First-principles data

Compound & Symmetry & Case & Theory & Remark & Result \\
\hline
Pd4Sn2Ti3 & #164 & - & r2SCAN & - & total spin magnetic moment with spin-orbit coupling 2.19 μB per formula unit \\
Al3Au3Sr & #11 & - & r2SCAN & - & zz component of the Sr electric-field-gradient tensor in its principal axis system -2.30 ×10²¹ V/m²; (V_xx − V_yy)/V_zz at the Sr site 0.41; Sr quadrupolar coupling magnitude 17.0 MHz; highest NQR transition frequency for Sr 2.79 MHz \\
BiLaO6PbZr & #146 & - & BLYP & - & heat of formation -2.46 eV/atom \\
B2MgMn2O6 & #148 & at 600 K & r2SCAN+U & - & phonon thermal conductivity along the a axis 2.5 W/(m·K); b-axis lattice thermal conductivity 2.5 W/(m·K); κ_lat (c axis) 2.3 W/(m·K) \\
GeIn2NiO6 & #146 & - & r2SCAN+U & - & hydrostatic pressure coefficient of the energy gap 23.3 meV/GPa; theoretical band gap volume deformation potential -4.05 eV; logarithmic volume derivative of the magnetic moment 0.00; K 174 GPa \\
GaH2Na3O9P2 & #12 & electrons in the conduction band & r2SCAN + SOC & - & (PF/τ)_max (300 K) 2.9 ×10¹⁰ W/(m K² s); (PF/τ)_max (600 K) 8.1 ×10¹⁰ W/(m K² s); (PF/τ)_max (900 K) 15 ×10¹⁰ W/(m K² s) \\
Ba2Nb2O7 & Cmc21 & electrons & HSE06 + SOC & - & thermoelectric power (TEP) at 900 K with doping of 1e+18 per cubic centimetre -718 uV/K; thermoelectric power (TEP) at 900 K with doping of 1e+19 per cubic centimetre -520 uV/K; thermoelectric power (TEP) at 900 K with doping of 1e+20 per cubic centimetre -325 uV/K; thermoelectric power (TEP) at 900 K with doping of 1e+21 per cubic centimetre -148 uV/K \\
o-hafnium dioxide & #29 & fluorine-for-oxygen substitution complexed with a strontium-for-hafnium substitution & PBE0 & the host may rearrange around F_O–Sr_Hf(+1) & trap level E_t − E_v (-/+) 1.41 eV \\
SmPd2Ga2 & I4/mmm & - & r2SCAN & - & second-order elastic constant C11 117 GPa; second-order elastic constant C12 91.0 GPa; second-order elastic constant C13 107 GPa; second-order elastic constant C33 146 GPa; second-order elastic constant C44 44.7 GPa; second-order elastic constant C66 18.7 GPa \\
Ca2Al7 & R-3m & - & r2SCAN & - & bulk modulus 65 GPa \\
Bi4Cu3La3 & #220 & at 600 K & r2SCAN+rVV10 & - & phonon frequency at 50% of cumulative κ_lat (grain size 100 nm) 44 cm⁻¹; phonon frequency at 90% of cumulative κ_lat (grain size 100 nm) 92 cm⁻¹ \\
F2OZn2 & #72 & - & r2SCAN & - & Zn 3d orbital occupancy per atom 9.9; barycentre of the filled part of the Zn 3d band referenced to the valence band edge E_v -4.54 eV; O 2p orbital occupancy per atom 5.4; barycentre of the filled part of the O 2p band referenced to the valence band edge E_v -2.64 eV; F 2p orbital occupancy per atom 5.8; barycentre of the filled part of the F 2p band referenced to the valence band edge E_v -4.39 eV \\